According to GGA-PBEsol, NaFeAs2O6 (No. 146) (remark: not the ground state) has a total magnetic moment of 5.0 μB per formula unit.
According to r²SCAN, Hf3TaO7N (P1) has a total spin moment of 0.00 μB per formula unit.
At the r²SCAN level, iron dititanate (No. 63) (remark: other calculations of this phase find no net moment) shows a net magnetic moment of 4.0 μB per formula unit.
According to r²SCAN+D4, LiZrAs (No. 129) has a net moment per formula unit of 0.00 μB.
At the GGA-PBEsol level, Zr3HgN (No. 221) shows a magnetic moment per formula unit of 0.00 μB.
At the HSE level, CrPt9Ag2 (No. 123) (remark: another spin order may be lower) shows a net moment of 3.19 μB/formula unit.
At the HSE level, Ba2AgAsSe (No. 194) shows a magnetic moment per formula unit of 0.00 μB.
According to r²SCAN+rVV10, CaLa5S8 (No. 82) has a magnetic moment of 0.00 μB per formula unit.
At the r²SCAN level, calcium pyroniobate (No. 4) shows a total spin moment of 0.00 μB/formula unit.
According to r²SCAN+U, CsMnVO4 (No. 1) has a net moment per formula unit of 0.00 μB.
At the r²SCAN level, Mg2CdTeSe2 (No. 36) shows a net magnetic moment of 0.00 μB per formula unit.
At the r²SCAN level, Be2GeS4 (No. 111) shows a magnetic moment per formula unit of 0.00 μB.
According to r²SCAN+SOC, ReMo2Mn (No. 216) (remark: not the ground state; doubtful) has a total magnetic moment of 2.18 μB/formula unit.
At the r²SCAN level, Rb5NaAl3O3(BO3)3 (No. 1) shows a net magnetic moment per formula unit of 0.00 μB.
At the r²SCAN level, IrCuSnSb (No. 156) shows a total magnetic moment of 0.00 μB/formula unit.
At the r²SCAN level, Ni11P4 (No. 1) shows a net magnetic moment of 0.00 μB/formula unit.